Calculated properties

Compound	Space group	Theory	r2SCAN-calculated ε_inf	measured
SrZn2O3	#71	r²SCAN	4.15	-
MgS	#216	r²SCAN	3.76	MgS (rock-salt, Fm-3m): electronic permittivity 5.11
NbO(AsO4)	Pnma	r²SCAN	3.91	-
Tl2Hg3Cd5Te9	#8	r²SCAN	10.49	-
CuAl3P2Se2	#115	r²SCAN	7.15	-
Cu2CdSiSe2S2	#5	r²SCAN	7.55	-
AgGeSiP3	#9	r²SCAN	15.09	-
Bi4Ta2O11	#2	r²SCAN	5.74	-
MgGa2SiN4	#121	r²SCAN	4.78	-
CuCd2GaTe4	#82	r²SCAN	9.50	-